Calculated properties

Calculations on MgCrPBr (space group Pmm2) with PET-OMat-S (machine-learned potential) yield an atomic volume of 26 Å^3/atom. With rigid-ion Morse (force field), we obtain for ordered Mg₀.₅Zn₀.₅O (space group Pmmn) an atomic volume of 9 Å^3/atom.